Within DFT (r2SCAN), the Fe-Ir-Cu-Ga compound FeIrCuGa (F-43m, No. 216) is found to have a 4s-projected electron count per Ga site in the occupied bands of 1.2, a barycentre of the filled part of the Ga 4s band referenced to the Fermi energy of -7.88 eV, a 4p-projected electron count per Ga site in the occupied bands of 2.7 and a barycentre of the filled part of the Ga 4p band referenced to the Fermi energy of -4.35 eV.
Mobile holes (h⁺) in Sr2Bi2O2Te3 (C2/m, No. 12) was studied in HSE06 + SOC, where its thermopower at 900 K for a doping level of 1e+18 cm⁻³ equals 432 μV/K, its thermopower at 900 K for a doping level of 1e+19 cm⁻³ equals 412 μV/K, its thermopower at 900 K for a doping level of 1e+20 cm⁻³ equals 229 μV/K and its thermopower at 900 K for a doping level of 1e+21 cm⁻³ equals 80 μV/K.
A (101)-oriented surface of Y2Sc4Sn3O2 (yttrium scandium tin oxide) (I4/mmm, No. 139) (t_film = 12.8 Å) was studied in DFT-PBEsol, where its mean density of states in a window of roughly ±0.2 eV centred on EF equals 0.638 states/eV per atom.
Within DFT (r2SCAN), Sc4ZnC2S (P-6m2, No. 187) is found to have an average Bader charge of Sc of 1.70 e, an average Bader charge of Zn of -0.99 e, an average Bader charge of C of -2.21 e and an average Bader charge of S of -1.39 e.
Within r2SCAN+rVV10, pyrite-type PtAs2 (100) covered by cubic LaN (100) is found to have a work per unit area to separate the interface into two free surfaces of 1.22 J m-2, a shortest distance across the interface of 1.89 Å and an interfacial dipole of -2.62 eV.
the Mg-Ti-Au compound MgTiAu2 (Pmmm, No. 47) was studied in DFT (r2SCAN), where its D(EF) equals 0.52 per eV per atom.
the inverse spinel nickel gallate (110) surface (P4122, No. 91) (outermost layer half a layer of Ga, subsurface NiGaO4, from the bulk band edges) was studied in r2SCAN+U, where its surface electron affinity χ equals 3.78 eV.
Mg3Au4Al (P4/mmm) was studied in DFT (r2SCAN), where its bulk modulus equals 102 GPa.
A (010)-oriented surface of BaCaFeF7 (barium calcium iron fluoride) (P2/c, No. 13) (outermost layer half a layer of F, subsurface 2 F, from the bulk band edges) was studied in r2SCAN+U, where its surface ionisation energy equals 8.67 eV.
Within DFT (r2SCAN), La2MnGe3 (lanthanum manganese germanide) (Pmm2, No. 25) is found to have a V/N of 23.7 Å^3/atom.
Within DFT (r2SCAN), Sr2PbTiO6 (strontium lead titanium oxide) (P21/c, No. 14) is found to have an electron effective mass for density of states calculations of 0.41 m_e, a hole density-of-states effective mass of 3.51 m_e, a smallest splitting between the lowest and next conduction bands near the conduction band minimum of 0.74 eV, a minimum directional electron effective mass of 0.31 m_e, a maximum directional electron effective mass of 0.50 m_e and an absolute CBM offset between spin channels of 0.00 eV.
K2Na6Mg7ZnH24 (R-3, No. 148) was studied in DFT (r2SCAN), where its modulus of rigidity equals 30 GPa and its E equals 73 GPa.